We ran r²SCAN+rVV10 on KNpRb₂S₄ (P2/m) and found that its magnetic moment is 0.0 μB/atom. We ran DFT-r2SCAN on calcite-type ferric borate and found that its magnetic moment is 0.0 μB/atom. We ran DFT-r2SCAN on Pt₂SeTe₂ (R3̄m) and found that its magnetic moment is 0.0 μB/atom. We ran DFT-r2SCAN on LaCoNi2 (R3m) and found that its magnetic moment is 0.5 μB/atom.